DFT results

formula, symmetry, case, measured, method, result
alpha-NbO2, I41/a, -, heat capacity 57.5 J/(mol K) (298 K), "r2SCAN, harmonic, at constant volume", harmonic phonon specific heat C_ph at 298 K using the r2SCAN functional 57.3 J/(mol K)
Ni2FeLa6, "P21/c, monoclinic", -, -, r²SCAN, convex hull distance ΔE_hull 138 meV atom⁻¹; cohesive energy E_c 4.18 eV per atom; DOS at the Fermi level 1.02 per eV per atom; Sommerfeld constant without mass enhancement 21.69 mJ/(mol K²); mass density 6.45 g cm⁻³
Fe4Pd5Pt, P4/mmm, -, -, r²SCAN, convex hull distance ΔE_hull 71 meV atom⁻¹; cohesive energy E_c 4.61 eV per atom; DOS at the Fermi level 0.67 per eV per atom; Sommerfeld constant without mass enhancement 15.7 mJ/(mol K²); mass density 11.28 g cm⁻³; formation energy with SOC -0.120 eV per atom
BeB2O4, "Pc, monoclinic", -, -, "r2SCAN, harmonic", vibrational zero-point energy at the r²SCAN level 130.9 meV atom⁻¹; vibrational contribution to the entropy at 298 K using the r²SCAN functional 44.1 J/(mol K)
BaScPd2Ga2, P-3m1, -, -, r²SCAN, convex hull distance ΔE_hull 5 meV atom⁻¹; cohesive energy E_c 4.12 eV per atom; DOS at the Fermi level 0.70 per eV per atom; Sommerfeld constant without mass enhancement 9.90 mJ/(mol K²); mass density 6.67 g cm⁻³
Gd3RbF10, "P63mc, hexagonal", -, -, r²SCAN, isochoric heat capacity C_V at T = 50 K 73 J/(mol K); isochoric heat capacity C_V at T = 100 K 169 J/(mol K); isochoric heat capacity C_V at T = 200 K 273 J/(mol K); isochoric heat capacity C_V at T = 298 K 309 J/(mol K); isochoric heat capacity C_V at T = 600 K 339 J/(mol K); isochoric heat capacity C_V at T = 1000 K 346 J/(mol K)
CoTiGe, "P-62m, hexagonal", at a pressure of 2.5 GPa, -, PBEsol+DMFT, electronic heat capacity coefficient 8.349 mJ/(mol K²)
YRh3Ge2, P6/mmm, -, -, r²SCAN, convex hull distance ΔE_hull 25 meV atom⁻¹; cohesive energy E_c 5.56 eV per atom; DOS at the Fermi level 0.25 per eV per atom; Sommerfeld constant without mass enhancement 3.60 mJ/(mol K²); mass density 8.95 g cm⁻³
PtFe3Hf4, "Pmmm, orthorhombic", -, -, PBEsol+DMFT, electronic heat capacity coefficient 36.656 mJ/(mol K²)
PdTi3C2, "P63/mmc, hexagonal", -, -, r²SCAN, convex hull distance ΔE_hull 25 meV atom⁻¹; cohesive energy E_c 6.43 eV per atom; DOS at the Fermi level 0.73 per eV per atom; Sommerfeld constant without mass enhancement 10.38 mJ/(mol K²); mass density 6.24 g cm⁻³
Zn3Ni12V, "P4/mmm, tetragonal", -, -, r²SCAN, convex hull distance ΔE_hull 11 meV atom⁻¹; cohesive energy E_c 4.21 eV per atom; DOS at the Fermi level 0.59 per eV per atom; Sommerfeld constant without mass enhancement 22.1 mJ/(mol K²); mass density 9.01 g cm⁻³
Ca2ZnB2O6, "C2/m, monoclinic", -, -, r²SCAN, lattice vibrational entropy at 50 K 11 J/(mol K); lattice vibrational entropy at 100 K 48 J/(mol K); lattice vibrational entropy at 200 K 130 J/(mol K); lattice vibrational entropy at 298 K 198 J/(mol K); lattice vibrational entropy at 600 K 348 J/(mol K); lattice vibrational entropy at 1000 K 475 J/(mol K)
Co3MoW2, "Pmm2, orthorhombic", at a pressure of 1.5 GPa, -, PBEsol+DMFT, electronic heat capacity coefficient 20.238 mJ/(mol K²)
Sc3Mn2PdGe3, Amm2, -, -, r²SCAN, convex hull distance ΔE_hull 0.0 meV atom⁻¹; cohesive energy E_c 4.61 eV per atom; DOS at the Fermi level 0.36 per eV per atom; Sommerfeld constant without mass enhancement 7.74 mJ/(mol K²); mass density 6.08 g cm⁻³
Ca2STe, R-3m, -, -, PET-OMAD-S (machine-learned potential), absolute entropy at 298.15 K 137.04 J/(mol K)
Rh3Ho7, "P63mc, hexagonal", -, -, r²SCAN, convex hull distance ΔE_hull 4 meV atom⁻¹; DOS at the Fermi level 0.55 per eV per atom; Sommerfeld constant without mass enhancement 12.9 mJ/(mol K²); mass density 9.76 g cm⁻³